DFT results

Calculations on BiPb<sub>2</sub>Ba<sub>3</sub>O<sub>9</sub> [No. 2] with r2SCAN yield an electric field gradient V<sub>zz</sub> at Bi of -1.03 ×10²¹ V/m², an EFG asymmetry (Bi) of 0.95, an abs(C<sub>Q</sub>) for Bi of 10.5 MHz and a highest zero-field quadrupole resonance frequency of the Bi nuclei of 1.62 MHz.